Q: What does r2SCAN+rVV10 give for NbSnPtS6 in P3m1 (+2.25% shear deformation between [1-100] and [11-20])?
A: The density of states N(E) averaged over approximately E_F ± 0.2 eV is 0.256 states/eV per atom, the strain energy is 1.956 meV atom⁻¹ and the τ is 1.368 GPa.

Task: estimate the HSE06 result for In16O17 in Cm.
Answer: calculated VBM–CBM gap 1.85 eV